DFT results

| crystal | space group | system | theory | intragrain lattice thermal conductivity along a for a grain size of 100 nm [W m⁻¹ K⁻¹] | b-axis lattice thermal conductivity of a single 100 nm grain [W m⁻¹ K⁻¹] | grain-interior phonon thermal conductivity parallel to c at 100 nm grain size [W m⁻¹ K⁻¹] |
|---|---|---|---|---|---|---|
| monoclinic CuNiFe₄O₈ | C2/m, monoclinic | at a temperature of 600 K | r2SCAN+U | 5.0 | 6.7 | 5.9 |
| monoclinic Pt₂SnS₆ | C2/m, monoclinic | at a temperature of 300 K | r2SCAN+rVV10 | 1.4 | 24 | 12 |
| orthorhombic MgHgSe₂ | Pmn2₁, orthorhombic | at a temperature of 300 K | r2SCAN+rVV10 | 0.99 | 0.36 | 0.54 |
| tetragonal AlCrGeO₆ | P4₂nm, tetragonal | at a temperature of 300 K | r2SCAN+U | 8.9 | 8.9 | 9.7 |
| monoclinic AlB₁₂C₂ | Cm, monoclinic | at a temperature of 600 K | DFT-r2SCAN | 9.7 | 11 | 9.5 |
| orthorhombic KNb₃O₈ | Cmcm, orthorhombic | at a temperature of 600 K | DFT-r2SCAN | 2.8 | 0.72 | 1.4 |
| orthorhombic InAl₄Sb₅ | Imm2, orthorhombic | at a temperature of 600 K | r2SCAN+rVV10 | 5.1 | 2.6 | 3.4 |
| monoclinic LaCrSbO₆ | Cc, monoclinic | at a temperature of 600 K | r2SCAN+U | 2.4 | 2.3 | 1.8 |
| monoclinic LiScP₂O₇ | P2₁, monoclinic | at a temperature of 600 K | DFT-r2SCAN | 1.7 | 1.7 | 1.7 |
| monoclinic Sr₃WO₆ | P2₁/c, monoclinic | at a temperature of 300 K | DFT-r2SCAN | 1.4 | 1.4 | 1.5 |
| tetragonal YBi₂O₄Cl | P4/mmm, tetragonal | at a temperature of 600 K | DFT-r2SCAN | 4.2 | 4.2 | 0.62 |
| SrCaMnGaO5 | C2 | at 300 K | r2SCAN+U | 2.4 | 3.0 | 2.7 |